{"compound": "hafnium oxide", "space_group": "Pca21, No. 29", "system": "Mg–Sr complex (Mg_Hf–Sr_Hf)", "method": "HSE06 hybrid DFT", "binding energy (positive if they attract) (Fermi level at mid-gap) [eV]": -0.56, "binding energy (positive if they attract) (Fermi level at the conduction band's bottom) [eV]": -0.56}
{"compound": "zinc-blende GaAs", "space_group": "F-43m", "system": "Cu on Ga's site next to Si on Ga's site", "method": "r2SCAN meta-GGA", "binding energy (positive if they attract) (Cu_Ga(-1) + Si_Ga(+1) → Cu_Ga–Si_Ga(0)) [eV]": 0.39, "binding energy (positive if they attract) (Cu_Ga(-2) + Si_Ga(+1) → Cu_Ga–Si_Ga(-1)) [eV]": 0.59}
{"compound": "wurtzite GaN", "space_group": "P63mc", "system": "Ca on Ga's site next to S on N's site", "method": "HSE06 hybrid DFT", "binding energy (positive if they attract) (Fermi level at the valence band's top) [eV]": 0.22, "binding energy (positive if they attract) (Fermi level at mid-gap) [eV]": 0.46, "binding energy (positive if they attract) (Fermi level at the conduction band's bottom) [eV]": 0.46, "binding energy (positive if they attract) (between neutral defects) [eV]": 3.17}
{"compound": "monoclinic zirconia", "space_group": "P21/c, No. 14", "system": "C–H complex (C_O–H_i)", "method": "HSE06 hybrid DFT", "remark": "C_O–H_i(+5) may not be converged; the host may rearrange around C_O(+4)", "binding energy (positive if they attract) (C_O(+4) + H_i(+1) → C_O–H_i(+5)) [eV]": 0.09}
{"compound": "4H-SiC", "space_group": "P63mc", "system": "S on C's site next to interstitial N", "method": "r2SCAN meta-GGA", "remark": "N_i can rearrange into a lower defect", "binding energy (positive if they attract) (S_C(+2) + N_i(-1) → S_C–N_i(+1)) [eV]": 1.14, "binding energy (positive if they attract) (S_C(0) + N_i(-1) → S_C–N_i(-1)) [eV]": 0.81}
{"compound": "α-quartz silica", "system": "C–Cu complex (C_Si–Cu_i)", "method": "HSE06 hybrid DFT", "remark": "C_Si–Cu_i(-3) can rearrange into a lower defect; the host may rearrange around C_Si–Cu_i(-3); some electrons of C_Si–Cu_i(-3) may be the host's own; C_Si–Cu_i(-3) may not be converged; C_Si–Cu_i can rearrange into a lower defect; some electrons of C_Si(-2) may be the host's own; the host may rearrange around C_Si(-2); the host may rearrange around Cu_i(-1)", "binding energy (positive if they attract) (Fermi level at the conduction band's bottom) [eV]": 1.81}
{"compound": "boron nitride", "space_group": "F-43m, No. 216", "system": "Mg–Mg complex (Mg_B–Mg_B)", "method": "PBE0", "binding energy (positive if they attract) (Mg_B(0) + Mg_B(0) → Mg_B–Mg_B(0)) [eV]": 0.41, "binding energy (positive if they attract) (Mg_B(-1) + Mg_B(0) → Mg_B–Mg_B(-1)) [eV]": 0.47, "binding energy (positive if they attract) (Mg_B(-1) + Mg_B(-1) → Mg_B–Mg_B(-2)) [eV]": -0.82}
{"compound": "hafnon (hafnium silicate)", "system": "Si–Ti complex (Si_Hf–Ti_Hf)", "method": "HSE06 hybrid DFT", "remark": "Si_Hf–Ti_Hf(-4) may not be converged", "binding energy (positive if they attract) (Si_Hf(-2) + Ti_Hf(-2) → Si_Hf–Ti_Hf(-4)) [eV]": -0.54}
{"compound": "alpha-Al2O3", "space_group": "R-3c", "system": "C on Al's site next to Ge on Al's site", "method": "r2SCAN meta-GGA", "remark": "C_Al–Ge_Al(-6) has rearranged away from the named sites; some electrons of C_Al–Ge_Al(-6) may be the host's own; C_Al–Ge_Al(-6) may not be converged; the host may rearrange around C_Al(-3); some electrons of Ge_Al(-3) may be the host's own", "binding energy (positive if they attract) (C_Al(-3) + Ge_Al(-3) → C_Al–Ge_Al(-6)) [eV]": 1.67}
{"compound": "rutile titanium dioxide", "space_group": "P42/mnm, No. 136", "system": "Mg–Nb complex (Mg_Ti–Nb_Ti)", "method": "HSE06 hybrid DFT", "remark": "sensitive to the host's soft mode", "binding energy (positive if they attract) (Fermi level at mid-gap) [eV]": 0.05, "binding energy (positive if they attract) (Fermi level at the host's own trapped electron's level) [eV]": -0.07, "binding energy (positive if they attract) (between neutral defects) [eV]": 2.66}
{"compound": "beta-Ga2O3", "space_group": "C2/m", "system": "Cl on O's site next to Zr on Ga's site", "method": "PBE0", "binding energy (positive if they attract) (Cl_O(+1) + Zr_Ga(+1) → Cl_O–Zr_Ga(+2)) [eV]": -0.81}
{"compound": "zinc-blende aluminum arsenide", "system": "Be–H complex (Be_Al–H_i)", "method": "HSE06 hybrid DFT", "binding energy (positive if they attract) (Be_Al(-1) + H_i(+1) → Be_Al–H_i(0)) [eV]": 0.95}